CaIn$_6$Ga$_2$ (space group No. 12) | r²SCAN | cohesive energy E$_c$: 2.59 eV atom⁻¹ | density of states at the Fermi level: 0.37 per eV per atom | band-structure Sommerfeld coefficient γ$_{band}$: 7.83 mJ/(mol K²) | ρ$_{calc}$: 6.46 g/cm³
Sc$_4$NiIr$_2$Zn (space group No. 166) | r²SCAN | energy above the convex hull: 5 meV per atom | cohesive energy E$_c$: 5.36 eV atom⁻¹ | density of states at the Fermi level: 0.59 per eV per atom | band-structure Sommerfeld coefficient γ$_{band}$: 11.04 mJ/(mol K²) | ρ$_{calc}$: 8.53 g/cm³ | spin-orbit-corrected formation energy per atom: -0.796 eV atom⁻¹
W3V (space group Fm-3m) | PBEsol+DMFT | electronic specific-heat coefficient γ: 4.472 mJ/(mol K²)
Ta5V (space group Cmmm), +1.5% biaxial strain in the (010) plane | PBEsol+DMFT | electronic specific-heat coefficient γ: 25.122 mJ/(mol K²)
Cr$_2$FeAl (space group No. 216) | PBEsol+DMFT | electronic specific-heat coefficient γ: 17.804 mJ/(mol K²)
MgHfPdIn (space group No. 216) | PBEsol+DMFT | electronic specific-heat coefficient γ: 3.628 mJ/(mol K²)
CrPt$_4$CuGa$_2$ (space group No. 123) | r²SCAN | energy above the convex hull: 33 meV per atom | cohesive energy E$_c$: 5.00 eV atom⁻¹ | density of states at the Fermi level: 0.43 per eV per atom | band-structure Sommerfeld coefficient γ$_{band}$: 8.08 mJ/(mol K²) | ρ$_{calc}$: 15.02 g/cm³ | spin-orbit-corrected formation energy per atom: -0.496 eV atom⁻¹
Sr$_2$In$_2$O$_5$ (space group No. 12) | r²SCAN | heat capacity C$_v$ at 50 K: 35.1 J/(mol K) | heat capacity C$_v$ at 100 K: 93.6 J/(mol K) | heat capacity C$_v$ at 200 K: 161.1 J/(mol K) | heat capacity C$_v$ at 298 K: 189.9 J/(mol K) | heat capacity C$_v$ at 600 K: 214.2 J/(mol K) | heat capacity C$_v$ at 1000 K: 220.5 J/(mol K)
BaRh$_2$B$_2$N (space group No. 139) | r²SCAN | energy above the convex hull: 32 meV per atom | cohesive energy E$_c$: 5.77 eV atom⁻¹ | density of states at the Fermi level: 0.20 per eV per atom | band-structure Sommerfeld coefficient γ$_{band}$: 2.82 mJ/(mol K²) | ρ$_{calc}$: 7.89 g/cm³
BaNiCuSi (space group No. 186) | r²SCAN | energy above the convex hull: 36 meV per atom | cohesive energy E$_c$: 4.18 eV atom⁻¹ | density of states at the Fermi level: 0.48 per eV per atom | band-structure Sommerfeld coefficient γ$_{band}$: 4.56 mJ/(mol K²) | ρ$_{calc}$: 5.84 g/cm³
a-Bi-Zr-Ba-O (cation ratio Bi:Zr:Ba = 61:31:8) | r2SCAN+rVV10 (remark: a learned potential made the glass; the cells have voids) | phonon entropy at 300 K: 3.18 k_B per atom | E$_{ZPE}$: 54.1 meV per atom
V6Mo5Pt (space group Immm) | r²SCAN | energy above the convex hull: 4 meV per atom | cohesive energy E$_c$: 5.41 eV atom⁻¹ | density of states at the Fermi level: 0.49 per eV per atom | band-structure Sommerfeld coefficient γ$_{band}$: 13.8 mJ/(mol K²) | ρ$_{calc}$: 9.53 g/cm³ | spin-orbit-corrected formation energy per atom: -0.252 eV atom⁻¹